Calculated properties

Al1 Ga2 Te3 [C2/m] by HSE06 + spin-orbit coupling => electrical conductivity per relaxation time σ/τ of the undoped material at 900 K 8.1e-05 ×10¹⁸ per Ω m s
Hf1 Ni3 [R-3m] by HSE06 + spin-orbit coupling => electrical conductivity per relaxation time σ/τ of the undoped material at 300 K 130 ×10¹⁸ per Ω m s, electrical conductivity per relaxation time σ/τ of the undoped material at 600 K 130 ×10¹⁸ per Ω m s, electrical conductivity per relaxation time σ/τ of the undoped material at 900 K 140 ×10¹⁸ per Ω m s